HSEsol gives ordered MoS0.75Se0.75Te0.5 (P3m1) a calculated Eg of 0.00 eV. HSE06 hybrid DFT predicts that BeGaAlSe4 (I-4) has a calculated Eg of 2.80 eV. r2SCAN meta-GGA gives LaCoP2 (P4/nmm) a d ln μ/d ln V of the magnetic moment μ of 4.99 and a B of 103 GPa. r2SCAN meta-GGA gives Ta4W3Mn (P4/mmm) a bulk elastic modulus of 255 GPa.